First-principles data

HfRh3 in Pm-3m by BLYP (remark: doubtful: it includes the strain energy of another functional's geometry) -> E$_{form}$ -0.67 eV/atom
Sc$_2$GeB$_2$ in Cmmm by r2SCAN -> E$_{form}$ -0.70 eV/atom
PbMgSi$_2$Se$_6$ in Fdd2 by r2SCAN+rVV10 -> E$_{form}$ -0.67 eV/atom
Li$_4$TlSe in Cmcm by PBE -> E$_{form}$ -0.72 eV/atom
YNiBC in P4/nmm by PBE -> E$_{form}$ -0.53 eV/atom
Ta2OsIrSi2 in Pmc21, #26 by PBE -> E$_{form}$ -0.68 eV/atom
RbCu$_3$O$_2$ in P$\bar{3}$m1 by r2SCANh -> E$_{form}$ -0.81 eV/atom
ordered GaSb$_{0.25}$As$_{0.25}$P$_{0.5}$ in I$\bar{4}$ by HSE06 -> E$_{form}$ -0.40 eV/atom
Sm$_3$Ni$_5$Zn in P$\bar{3}$m1 by PBE -> E$_{form}$ -0.33 eV/atom
BeZnS$_2$ in P$\bar{4}$m2 by PBEsol -> E$_{form}$ -0.94 eV/atom
K$_6$Zn$_2$O$_5$ in I$\bar{4}$2m by r2SCAN -> E$_{form}$ -1.31 eV/atom
KZnAs in F$\bar{4}$3m by SevenNet-l3i5 (machine-learned potential) -> E$_{form}$ -0.06 eV/atom
Hg$_2$ZnS$_3$ in P3m1 by LDA -> E$_{form}$ -0.46 eV/atom
Sc2O2S in P63/mmc by PBE -> E$_{form}$ -3.03 eV/atom [measured: formation enthalpy = -1828 kJ/mol (hexagonal, 298 K)]
PdP$_2$ in C2/c by PBEsol -> E$_{form}$ -0.47 eV/atom
KTl$_2$SbO$_6$ in C2/m by rev-vdW-DF2 -> E$_{form}$ -1.16 eV/atom
Pb$_2$MnTeO$_6$ in Fm$\bar{3}$m by r2SCAN+U -> E$_{form}$ -1.48 eV/atom
Na$_3$Mn$_2$O$_5$ in P1 by r2SCAN+U -> E$_{form}$ -1.94 eV/atom
ZnNbCl7 in P1 by r2SCAN+D4 -> E$_{form}$ -1.45 eV/atom
LaMnGe$_3$ in Pm$\bar{3}$m by PBE -> E$_{form}$ -0.23 eV/atom
MnFeAlB$_2$ in Amm2 by PBE -> E$_{form}$ -0.43 eV/atom
Ti$_4$In$_2$CN in P$\bar{3}$m1 by r2SCAN -> E$_{form}$ -1.00 eV/atom
MgZn$_2$Te$_3$ in P3m1 by LDA -> E$_{form}$ -0.53 eV/atom
Nb6Cu4Ga3 in P212121 by r2SCAN -> E$_{form}$ -0.25 eV/atom